According to PBEsol+DMFT at 600 K, paramagnetic, MgNbO3 in R3c (double counting: following, bands: pbesol, kelvin: 600) has a paramagnet's gap by DMFT of 0.0 eV, a mass enhancement by DMFT of 1.72, an electronic heat capacity coefficient γ by DMFT, per formula unit of 25.9 mJ/(mol K²), a paramagnet's largest lasting local moment along one axis by DMFT of 0.57 μB and a largest instantaneous local moment along one axis by DMFT of 1.51 μB.